HSEsol predicts that diphosphorus pentaselenide (P₂Se₅) (P2₁/c) has a cell volume V of 754.6 Å³ and a number of atoms in the cell of 28.

optB88-vdW predicts that Lu₃TlC (Pm3̄m) has a cell volume V of 107.7 Å³ and a number of atoms in the cell of 5.

r2SCAN gives monoclinic lanthanum orthovanadate a cell volume V (Z = 4) of 334.3 Å³.

r2SCAN gives Gd2Co2I (P63/mmc) a cell volume V of 238.2 Å³, a number of atoms in the cell of 10 and a volume per atom of 23.82 Å³.

PBEsol gives Cs₂LiIrC₆N₆ (Fm3̄m) a cell volume V (64 atoms) of 1220 Å³.

HSE06 predicts that Cu₅InF₈ (I4̄) has a cell volume V of 371.7 Å³ and a number of atoms in the cell of 28.

PBEsol predicts that SrMgAg5 (I-4m2) has a cell volume V (14 atoms) of 279.7 Å³.

r2SCAN gives Fe₂Ga (I4/mmm) a cell volume V of 74.46 Å³ and a number of formula units Z of 2.

r2SCAN gives Hf₃NiPd₂GaAl₂ (Amm2) a cell volume V (Z = 2) of 298.8 Å³.

r2SCAN+rVV10 gives Tl₂BeCl₄ (Pnma) a cell volume V of 713.7 Å³ and a number of atoms in the cell of 28.

PBEsol gives CdHgSSe (P3m1) a cell volume V of 107.5 Å³ and a number of formula units Z of 1.

PET-OMat-S (machine-learned potential) gives CuAlS2 (R-3m) a cell volume V (hexagonal axes) of 226.4 Å³ and a number of formula units Z of 3.

r2SCAN predicts that La3Pt2Ga3 (Cmcm) has a cell volume V (32 atoms) of 782.4 Å³ and a volume per atom of 24.45 Å³.

PBEsol predicts that ScPd₆Ga₂ (C2/m) has a cell volume V (18 atoms) of 269.7 Å³.

r2SCAN gives PbYTaO₆ (P2₁/c) a cell volume V of 463.0 Å³ and a number of atoms in the cell of 36.

PBEsol gives post-perovskite MgGeO3 (Cmcm) a cell volume V of 183.5 Å³ and a number of atoms in the cell of 20.

r2SCAN predicts that HfNi2B2 (I4/mmm) has a cell volume V of 101.0 Å³ and a number of atoms in the cell of 10.

r2SCAN predicts that ZrTi₃N₄ (Pmmm) has a cell volume V of 81.91 Å³ and a number of atoms in the cell of 8.

PBE gives Li₇Sn (R3̄m) a cell volume V (hexagonal axes, 48 atoms) of 901.9 Å³ and a volume per atom of 18.79 Å³.

PBEsol gives YVO4 (I41/amd) a cell volume V (Z = 4) of 315.4 Å³.

r2SCAN+D3(BJ) predicts that C₃H₅AuClN (P2₁/m) has a cell volume V of 264.6 Å³ and a number of formula units Z of 2.

HSE06 predicts that BiSc₃(BO₃)₄ (R32) has a cell volume V (hexagonal axes, Z = 3) of 658.8 Å³.

r2SCAN gives In3AsSe6 (Pm) a cell volume V (10 atoms) of 279.3 Å³.

r2SCAN gives NpAu₂Ge₂ (I4/mmm) (remark: not the ground state) a cell volume V (10 atoms) of 202.4 Å³.

Stillinger-Weber (force field) predicts that Cd2STe (Pmc21) has a cell volume V of 232.8 Å³ and a number of formula units Z of 2.

rSCAN predicts that ScTaO4 (P-4m2) has a cell volume V (6 atoms) of 62.87 Å³.

r2SCAN gives CaMgGe2 (I4/mmm) a cell volume V of 167.8 Å³ and a number of formula units Z of 2.

r2SCAN predicts that Cu₁₆MnFe₈Si₇Se₃₂ (C2) has a cell volume V (128 atoms) of 2703 Å³.

r2SCANh predicts that K₈PdTa₇O₂₃F (P4mm) has a cell volume V (Z = 1) of 502.4 Å³.

r2SCAN+U gives LaAg₂CuF₈ (P1̄) a cell volume V of 173.8 Å³ and a number of formula units Z of 1.

MACE-MPA-0+D3(BJ) (machine-learned potential) predicts that In₂Ga₄Te₃SSe₂ (Cm) has a cell volume V (Z = 2) of 681.5 Å³.

SOGGA gives tetragonal lanthanum fluoroselenide a cell volume V of 118.2 Å³ and a number of atoms in the cell of 6.